Computed values

r2SCAN meta-GGA run on Rh2Ge (Pnma, orthorhombic), (013) surface finished: γ_surf = 1.8 J/m²